First-principles data

K₃AgBr₂ in I4/mmm / MS0 / computed band gap: 1.96 eV
TaSeS in R3m, R3m ordering, 30% unlike pairs / rev-vdW-DF2 / computed band gap: 0.00 eV; vs observed: TaSeS (1T, P-3m1): band gap 0 eV (a metal, no gap)
SrSnZr₂O₆ in R3 / LAK / computed band gap: 3.37 eV
sørensenite (Na₄Be₂SnSi₆O₁₈·2H₂O) / r²SCAN / computed band gap: 5.00 eV
MoPdCoNiGe₂ in P4mm, superlattice with a 2 + 2 repeat / r²SCAN / computed band gap: 0.00 eV
SrPbGeO₄ in P2₁2₁2₁ / HSE / computed band gap: 4.78 eV
Hf₃B₂ in P4/mbm / LAK / computed band gap: 0.00 eV
BaAgNiMn₃F₁₁ in R3c / HSE / computed band gap: 3.73 eV
Mg₁₆TiSn₁₅O₄₈ in R3 / r²SCANh / computed band gap: 4.58 eV
HfAu₄ in I4/mmm, constrained to the NbAu₄ lattice / GGA-PBEsol / computed band gap: 0.00 eV
Bi₂V₃(PO₄)₆ in P1 / HSE / computed band gap: 1.97 eV
CsK₂AsO₄ in I4̄2m, (100) slab, thickness t = 12.7 Å / r²SCAN+D3(BJ) / computed band gap: 3.76 eV